Calculated properties

Task: estimate the DFT (PBEsol) result for CaRuFeGe₂ (space group I4̄m2, No. 119).
Answer: mean atomic volume 17 A^3/atom

Q: What does r²SCAN+SOC give for Pt₂CoAl₃ (space group P4/mmm, No. 123) (+0.75% [110] uniaxial strain)?
A: The mean atomic volume is 13 A^3/atom.

Task: estimate the rVV10 result for Na₂ThBr₃Cl₃ (space group P31m, No. 157).
Answer: mean atomic volume 30 A^3/atom

Task: estimate the HISS result for Mg2C3 (space group C2/m) (+3% biaxial strain in the (100) plane).
Answer: mean atomic volume 11 A^3/atom